Ba2AuZn (Amm2); r²SCAN (remark: metallic, and in good metals electrons carry most of the heat); B/G: 3.51; longitudinal elastic wave velocity (v_l): 2.26 km/s; transverse sound velocity: 1.03 km/s; average elastic wave velocity v_m: 1.16 km/s; θ_D: 106 K; minimum lattice contribution to the thermal conductivity: 0.23 W/m-K
Y₃Pt₈Ag (R3m); r²SCAN (remark: metallic, and in good metals electrons carry most of the heat); B/G: 2.47; longitudinal elastic wave velocity (v_l): 4.28 km/s; transverse sound velocity: 2.19 km/s; average elastic wave velocity v_m: 2.46 km/s; θ_D: 278 K; minimum lattice contribution to the thermal conductivity: 0.69 W/m-K
CoIr4Ga3 (I4/mmm); r²SCAN (remark: metallic, and in good metals electrons carry most of the heat); B/G: 2.37; longitudinal elastic wave velocity (v_l): 4.96 km/s; transverse sound velocity: 2.58 km/s; average elastic wave velocity v_m: 2.88 km/s; θ_D: 360 K; minimum lattice contribution to the thermal conductivity: 0.99 W/m-K
Y6Ag5Ga (Cmmm); r²SCAN (remark: metallic, and in good metals electrons carry most of the heat); B/G: 2.27; longitudinal elastic wave velocity (v_l): 4.14 km/s; transverse sound velocity: 2.18 km/s; average elastic wave velocity v_m: 2.44 km/s; θ_D: 253 K; minimum lattice contribution to the thermal conductivity: 0.57 W/m-K
LaIrGeO (P4/nmm); r²SCAN (remark: metallic, and in good metals electrons carry most of the heat); B/G: 2.05; longitudinal elastic wave velocity (v_l): 4.20 km/s; transverse sound velocity: 2.28 km/s; average elastic wave velocity v_m: 2.54 km/s; θ_D: 286 K; minimum lattice contribution to the thermal conductivity: 0.70 W/m-K
Pr4Mg7Ge6 (C2/m); r²SCAN (remark: metallic, and in good metals electrons carry most of the heat); B/G: 1.37; longitudinal elastic wave velocity (v_l): 5.05 km/s; transverse sound velocity: 3.07 km/s; average elastic wave velocity v_m: 3.39 km/s; θ_D: 354 K; minimum lattice contribution to the thermal conductivity: 0.77 W/m-K
La2Co3 (Cmce); r²SCAN (remark: metallic, and in good metals electrons carry most of the heat); B/G: 4.43; longitudinal elastic wave velocity (v_l): 3.31 km/s; transverse sound velocity: 1.38 km/s; average elastic wave velocity v_m: 1.56 km/s; θ_D: 171 K; minimum lattice contribution to the thermal conductivity: 0.46 W/m-K
Mn₅O₈ (C2/m); r2SCAN+U; B/G: 1.67; longitudinal elastic wave velocity (v_l): 6.00 km/s; transverse sound velocity: 3.46 km/s; average elastic wave velocity v_m: 3.84 km/s; θ_D: 500 K; minimum lattice contribution to the thermal conductivity: 1.4 W/m-K
Sc4MgIr2 (R-3m); r²SCAN (remark: metallic, and in good metals electrons carry most of the heat); B/G: 5.03; longitudinal elastic wave velocity (v_l): 4.38 km/s; transverse sound velocity: 1.73 km/s; average elastic wave velocity v_m: 1.97 km/s; θ_D: 216 K; minimum lattice contribution to the thermal conductivity: 0.60 W/m-K
TmWO4Cl (P-1); r²SCAN; B/G: 2.66; longitudinal elastic wave velocity (v_l): 4.19 km/s; transverse sound velocity: 2.10 km/s; average elastic wave velocity v_m: 2.35 km/s; θ_D: 273 K; minimum lattice contribution to the thermal conductivity: 0.71 W/m-K
Ni₉GaB₈ (Cmcm); r²SCAN (remark: metallic, and in good metals electrons carry most of the heat); B/G: 2.55; longitudinal elastic wave velocity (v_l): 7.16 km/s; transverse sound velocity: 3.63 km/s; average elastic wave velocity v_m: 4.07 km/s; θ_D: 595 K; minimum lattice contribution to the thermal conductivity: 1.9 W/m-K
Sc₃CuAu₂Zn₃ (P6̄2m); r²SCAN (remark: metallic, and in good metals electrons carry most of the heat); B/G: 2.95; longitudinal elastic wave velocity (v_l): 4.30 km/s; transverse sound velocity: 2.08 km/s; average elastic wave velocity v_m: 2.34 km/s; θ_D: 268 K; minimum lattice contribution to the thermal conductivity: 0.70 W/m-K
Sr₂Zn₃Al₂ (C2/m); r²SCAN (remark: metallic, and in good metals electrons carry most of the heat); B/G: 1.85; longitudinal elastic wave velocity (v_l): 4.25 km/s; transverse sound velocity: 2.38 km/s; average elastic wave velocity v_m: 2.65 km/s; θ_D: 278 K; minimum lattice contribution to the thermal conductivity: 0.62 W/m-K
TbFe2B2 (I4/mmm); r²SCAN (remark: metallic, and in good metals electrons carry most of the heat); B/G: 2.04; longitudinal elastic wave velocity (v_l): 5.31 km/s; transverse sound velocity: 2.89 km/s; average elastic wave velocity v_m: 3.23 km/s; θ_D: 419 K; minimum lattice contribution to the thermal conductivity: 1.2 W/m-K
MgPd2In (Cmcm); r²SCAN (remark: metallic, and in good metals electrons carry most of the heat); B/G: 3.30; longitudinal elastic wave velocity (v_l): 4.38 km/s; transverse sound velocity: 2.03 km/s; average elastic wave velocity v_m: 2.29 km/s; θ_D: 267 K; minimum lattice contribution to the thermal conductivity: 0.72 W/m-K
V3Au2 (I4/mmm); r²SCAN (remark: metallic, and in good metals electrons carry most of the heat); B/G: 2.84; longitudinal elastic wave velocity (v_l): 4.23 km/s; transverse sound velocity: 2.07 km/s; average elastic wave velocity v_m: 2.33 km/s; θ_D: 280 K; minimum lattice contribution to the thermal conductivity: 0.76 W/m-K
CaNi₂Al (P6₃/mmc); r²SCAN (remark: metallic, and in good metals electrons carry most of the heat); B/G: 2.05; longitudinal elastic wave velocity (v_l): 5.19 km/s; transverse sound velocity: 2.82 km/s; average elastic wave velocity v_m: 3.15 km/s; θ_D: 357 K; minimum lattice contribution to the thermal conductivity: 0.88 W/m-K
Y₂Pt₈B (Amm2); r²SCAN (remark: metallic, and in good metals electrons carry most of the heat); B/G: 3.01; longitudinal elastic wave velocity (v_l): 4.16 km/s; transverse sound velocity: 1.99 km/s; average elastic wave velocity v_m: 2.24 km/s; θ_D: 259 K; minimum lattice contribution to the thermal conductivity: 0.68 W/m-K
Fe4Pt5Ga (P4/mmm); r²SCAN (remark: metallic, and in good metals electrons carry most of the heat); B/G: 2.61; longitudinal elastic wave velocity (v_l): 4.65 km/s; transverse sound velocity: 2.34 km/s; average elastic wave velocity v_m: 2.63 km/s; θ_D: 324 K; minimum lattice contribution to the thermal conductivity: 0.89 W/m-K
V2MoTe6 (C2/m); r2SCAN+rVV10 (remark: metallic, and in good metals electrons carry most of the heat); B/G: 1.48; longitudinal elastic wave velocity (v_l): 2.96 km/s; transverse sound velocity: 1.77 km/s; average elastic wave velocity v_m: 1.95 km/s; θ_D: 197 K; minimum lattice contribution to the thermal conductivity: 0.41 W/m-K
Mg₃Sn₂ (R3̄c); r²SCAN (remark: metallic, and in good metals electrons carry most of the heat); B/G: 2.89; longitudinal elastic wave velocity (v_l): 4.10 km/s; transverse sound velocity: 1.99 km/s; average elastic wave velocity v_m: 2.24 km/s; θ_D: 228 K; minimum lattice contribution to the thermal conductivity: 0.52 W/m-K
Ag2ZnAl2 (C2/c); r²SCAN (remark: metallic, and in good metals electrons carry most of the heat); B/G: 2.65; longitudinal elastic wave velocity (v_l): 4.56 km/s; transverse sound velocity: 2.29 km/s; average elastic wave velocity v_m: 2.57 km/s; θ_D: 303 K; minimum lattice contribution to the thermal conductivity: 0.80 W/m-K
TiCoIn (P6̄2m); r²SCAN (remark: metallic, and in good metals electrons carry most of the heat); B/G: 3.23; longitudinal elastic wave velocity (v_l): 4.87 km/s; transverse sound velocity: 2.28 km/s; average elastic wave velocity v_m: 2.57 km/s; θ_D: 305 K; minimum lattice contribution to the thermal conductivity: 0.84 W/m-K
Co3Si2 (P-3m1); r²SCAN (remark: metallic, and in good metals electrons carry most of the heat); B/G: 1.84; longitudinal elastic wave velocity (v_l): 7.46 km/s; transverse sound velocity: 4.19 km/s; average elastic wave velocity v_m: 4.66 km/s; θ_D: 619 K; minimum lattice contribution to the thermal conductivity: 1.8 W/m-K